With r2SCAN, we obtain for the (100) surface of Ca3InO in Pm-3m an adsorption energy of whole N2 in r2SCAN of -1.08 eV. Calculations on Th₃ZrC₄(01-18) in R-3m with r2SCAN yield an adsorption energy of whole N2 in r2SCAN of -0.78 eV. Calculations on Er₂Ru₂Sn(11-1) in C2/c with r2SCAN yield an adsorption energy of whole N2 in r2SCAN of -1.78 eV.